DFT results

Within r2SCAN+rVV10, MnSe2 (R-3m) is found to have an energy above the hull (EAH) of 6 meV per atom, a cohesive energy per atom of 3.63 eV/atom, a N(E_F) of 0.25 per eV per atom, a band-structure Sommerfeld coefficient γ_band of 1.74 mJ/(mol K²) and a mass per unit volume of 5.48 g/cm3. Within r2SCAN, harmonic, at constant volume, Mg2GeO4 (P-3m1) is found to have a C_V(298 K) from r2SCAN harmonic phonons of 126.0 J/(mol K). InPdCoHf (P-43m, No. 215) was studied in PBEsol+DMFT, where its Sommerfeld coefficient γ equals 13.516 mJ/(mol K²). InSc2Si (Amm2, No. 38) was studied in r2SCAN, where its energy above the hull (EAH) equals 131 meV per atom, its cohesive energy per atom equals 4.36 eV/atom, its N(E_F) equals 0.66 per eV per atom, its band-structure Sommerfeld coefficient γ_band equals 6.24 mJ/(mol K²) and its mass per unit volume equals 4.56 g/cm3. Within r2SCAN, Pd2CaGeSi (I4mm, No. 107) is found to have an energy above the hull (EAH) of 0.0 meV per atom, a cohesive energy per atom of 4.54 eV/atom, a N(E_F) of 0.50 per eV per atom, a band-structure Sommerfeld coefficient γ_band of 5.85 mJ/(mol K²) and a mass per unit volume of 6.52 g/cm3. CuBa2TeO6 (P-1, No. 2) was studied in r2SCAN, where its phonon contribution to the entropy (T = 50 K) equals 25 J/(mol K), its phonon contribution to the entropy (T = 100 K) equals 77 J/(mol K), its phonon contribution to the entropy (T = 200 K) equals 172 J/(mol K), its phonon contribution to the entropy (T = 298 K) equals 246 J/(mol K), its phonon contribution to the entropy (T = 600 K) equals 401 J/(mol K) and its phonon contribution to the entropy (T = 1000 K) equals 524 J/(mol K). Within r2SCAN+rVV10, Tl2Rb2Te2S (C2/m, No. 12) is found to have an energy above the hull (EAH) of 49 meV per atom, a cohesive energy per atom of 2.79 eV/atom, a N(E_F) of 0.06 per eV per atom, a band-structure Sommerfeld coefficient γ_band of 0.98 mJ/(mol K²), a mass per unit volume of 5.39 g/cm3 and a formation energy E_f calculated with spin–orbit coupling (SOC) of -0.717 eV/atom. Within r2SCAN, WSnCu6S8 (F-43m, No. 216) is found to have an isochoric heat capacity C_V at T = 50 K of 106 J/(mol K), an isochoric heat capacity C_V at T = 100 K of 216 J/(mol K), an isochoric heat capacity C_V at T = 200 K of 325 J/(mol K), an isochoric heat capacity C_V at T = 298 K of 362 J/(mol K), an isochoric heat capacity C_V at T = 600 K of 389 J/(mol K) and an isochoric heat capacity C_V at T = 1000 K of 395 J/(mol K). Within PBEsol+DMFT, Ti3HfC3Si (R3m, No. 160) (ε_[0001] = +0.5%, uniaxial) is found to have a Sommerfeld coefficient γ of 6.296 mJ/(mol K²). In3MgBa3 (C2/m, No. 12) was studied in r2SCAN, where its energy above the hull (EAH) equals 41 meV per atom, its cohesive energy per atom equals 2.62 eV/atom, its N(E_F) equals 0.94 per eV per atom, its band-structure Sommerfeld coefficient γ_band equals 15.61 mJ/(mol K²) and its mass per unit volume equals 4.86 g/cm3. PdZnO2 (P42/mmc, No. 131) was studied in r2SCAN, quasi-harmonic to first order, at constant pressure, with the electrons' part, if any, where its heat capacity at constant pressure at 300 K (r2SCAN) equals 78.8 J/(mol K). SrCaS2 (R-3m) was studied in r2SCAN, where its entropy S at T = 298.15 K equals 122.76 J/(mol K).